First-principles data

## orthorhombic Ca2Ge(001)/cubic ZnSe(111)A
r2SCAN+rVV10 with HSE06 band edges results
valence-band offset (Ca2Ge minus ZnSe): 1.73 eV
conduction-band offset (Ca2Ge minus ZnSe): 0.09 eV

## AlB2-type TaB2 (space group P6/mmm)
PBE results
elastic stiffness coefficient c33: 441 GPa
elastic stiffness coefficient c44: 208 GPa
elastic stiffness coefficient c66: 227 GPa

## K2Ba3Ag18 (space group #166)
r2SCAN+rVV10 results
ρ: 7.39 g/cc
energy relative to competing phases: 35 meV/atom
cohesive energy per atom: 2.93 eV atom⁻¹
electronic density of states at the Fermi level N(EF): 0.40 per eV per atom

## HfCu2 (space group #139)
r²SCAN results
absorption cross section per unit volume of a small sphere in water from 400 to 700 nm: 13 μm²/μm³
absorption cross section per unit volume of a small sphere in water from 700 to 1350 nm: 4.7 μm²/μm³

## Ba2Ag2Au (space group C2/m)
r²SCAN results
(ρλ)_max (worst transport axis): 36.2 ×10⁻¹⁶ Ω m²

## 2H-WSe2 (space group P63/mmc), Re on W's site next to a vacancy of Se
r²SCAN results
remark: the donor level of Re_W is probably too deep
Eb (isolated defects minus complex) for Re_W⁺¹ + V_Se⁰ → (Re_W-V_Se)⁺¹: 0.02 eV
Eb (isolated defects minus complex) for Re_W⁰ + V_Se⁰ → (Re_W-V_Se)⁰: 0.75 eV
Eb (isolated defects minus complex) for Re_W⁰ + V_Se⁻¹ → (Re_W-V_Se)⁻¹: 0.89 eV

## LaNiRh2Ga4 (space group #166)
r²SCAN results
DOS at the Fermi level: 0.45 per eV per atom

## Ca4Pt2FeNiN2 (space group #139), +0.8% (001) biaxial strain
PBEsol results
frequency of the lowest Γ-point optical mode (negative values denote imaginary frequencies): 30.12 1/cm

## a-Ge35Sb20Te45
a learned potential results
mass density: 5.636 g/cc
number density of atoms: 31.663 atoms/nm³
average coordination number Z: 3.178

## Hf6CNO (space group #149), uniaxial strain ε = -4.5% along [1-100]
r²SCAN results
frequency of the lowest Γ-point optical mode (negative values denote imaginary frequencies): 89.75 1/cm

## BaPtAs (space group #198)
HSE06+SOC results
equilibrium electron-hole pair density of the undoped crystal at 300 K: 3.3e+20 cm⁻³
equilibrium electron-hole pair density of the undoped crystal at 600 K: 4.5e+20 cm⁻³
equilibrium electron-hole pair density of the undoped crystal at 900 K: 6.4e+20 cm⁻³

## CaNb4O11 (space group #182)
r²SCAN results
static relative permittivity: 160

## BePbZn2S4 (space group #121)
PBEsol results
volume per atom: 20 Å³/atom

## In2SeS (space group #160)
HSE06+SOC results
σaa/τ at zero doping and T = 300 K: 0.00018 ×10¹⁸ per Ω m s
σaa/τ at zero doping and T = 600 K: 0.060 ×10¹⁸ per Ω m s
σaa/τ at zero doping and T = 900 K: 0.58 ×10¹⁸ per Ω m s
undoped electrical conductivity over relaxation time along the c axis at 300 K: 0.00043 ×10¹⁸ per Ω m s
undoped electrical conductivity over relaxation time along the c axis at 600 K: 0.13 ×10¹⁸ per Ω m s
undoped electrical conductivity over relaxation time along the c axis at 900 K: 1.2 ×10¹⁸ per Ω m s

## Ni5InSe (space group #123)
r²SCAN results
bulk modulus B: 163 GPa

## LiErF4 (space group #88)
r²SCAN results
remark: 4f levels left out
convex hull distance ΔE_hull: 0.0 meV/atom
ρ: 6.01 g/cc
expt.: density = 5.86 g/cm³ (scheelite, from lattice constants)